Simulation summary

Compound, Symmetry, Functional, Result
Ba₂O₆SeZn, Fm3̄m, PBEsol+D3(BJ), cell volume (Z = 4) 492.2 Å³; volume per atom 12.30 Å³
S₁₂Sc₄Sn₃, P2/m, r2SCAN meta-GGA, volume of the unit cell 439.5 Å³; number of atoms in the cell 19
AsSc₃Se₂, C2/c, r2SCAN meta-GGA, cell volume V (Z = 4) 490.8 Å³
LaFeAl3, Pm-3m, MACE-MPA-0 (machine-learned potential), volume of the unit cell (5 atoms) 94.54 Å³; volume per atom 18.91 Å³